DFT results

Formula, Theory, Remark, Result
Zr₃GeO₈(101) (I4̄2m)/silver gallium telluride (101) (I4̄2d) interface, r²SCAN+rVV10, -, work of separation 0.773 J/m²; shortest distance across 1.83 Å
Li-terminated γ-LiAlO2-structured lithium aluminate (101)/tantalum(110) interface, r²SCAN+rVV10, this method failed a lab check: a work of adhesion's change between two substrates, work of separation 1.41 J/m²; work of adhesion (at most twice the metal's surface energy) 1.41 J/m²; contact angle 120 degrees
Sr₂ZnN₂(001) (I4/mmm)/PbTi₃O₇(001) (P2₁/m) interface, r²SCAN+rVV10, -, work of separation 2.27 J/m²; shortest distance across 1.79 Å; interface dipole -3.21 eV
barium bromide (100) (Pnma)/strontium selenide (100) (Fm3̄m) interface, r²SCAN+rVV10, -, work of separation 0.444 J/m²; shortest distance across 3.02 Å; interface dipole 0.536 eV
Cmcm YSi(010) on P63/mmc BN(0001), r²SCAN+rVV10, this method failed a lab check: work of separation, work of separation 0.423 J/m²
strontium fluoride (110) (Fm3̄m)/gallium arsenide (110) (F4̄3m) interface, r²SCAN+rVV10, -, work of separation 0.652 J/m²; shortest distance across 2.03 Å; interface dipole -2.79 eV
P63/mmc Er(10-10) on Pnma Ni2Si(100), r²SCAN+rVV10, -, work of separation 3.75 J/m²; shortest distance across 2.62 Å; contact potential -1.11 eV
hafnium diselenide (0001) (P3̄m1)/copper indium sulfide (101) (I4̄2d) interface, r²SCAN+rVV10, -, work of separation 0.207 J/m²; shortest distance across 2.54 Å; interface dipole -0.180 eV
"Nb₅Se₄(110) (I4/m)/copper(111) (Fm3̄m) interface, lattice match 4", r²SCAN+rVV10, -, work of separation 1.70 J/m²; shortest distance across 2.43 Å; contact potential -1.14 eV
zirconia(101) (tetragonal zirconia type)/titanium nitride (001) interface, r²SCAN+rVV10, this method failed a lab check: a work of adhesion's change between two substrates, work of separation 1.49 J/m²; work of adhesion (at most twice the metal's surface energy) 1.49 J/m²; contact angle 99 degrees
Pmc21 InGaN2(010) [wurtzite (10-10)] on Pmc21 AlInN2(010) [wurtzite (10-10)], r²SCAN+rVV10, -, work of separation 3.81 J/m²; shortest distance across 2.15 Å; interface dipole 0.105 eV
"Sb₂Te(0001) (P3̄m1)/nickel(111) (Fm3̄m) interface, lattice match 2", r²SCAN+rVV10, -, work of separation 1.74 J/m²; shortest distance across 2.42 Å; contact potential -0.409 eV
antimony trisulfide (100) (Pnma)/antimony selenide (100) (Pnma) interface, r²SCAN+rVV10, -, work of separation 0.428 J/m²; shortest distance across 3.49 Å; interface dipole 0.117 eV
"Cc Cu2SiS3(010) on Fm-3m NaBr(110), fit 2", r²SCAN+rVV10, -, work of separation 0.331 J/m²; shortest distance across 2.37 Å; interface dipole 1.08 eV
neodymium oxide (011̄1) (P3̄m1)/platinum tetrafluoride (110) (Fdd2) interface, r²SCAN+rVV10, -, work of separation 1.78 J/m²; shortest distance across 1.95 Å; interface dipole -2.05 eV
neodymium oxychloride (001) (P4/nmm)/BaHfN₂(001) (P4/nmm) interface, r²SCAN+rVV10, -, work of separation 0.461 J/m²; shortest distance across 3.20 Å; interface dipole 0.721 eV